Calculated properties

ZnGe(As1−xPx)2 (x = 0.893) [I-42d], random solid solution | DFT-HSE06 | Ec(k) − E_VBM at zone-boundary k = (0.5, 0.5, 0) 1.95 eV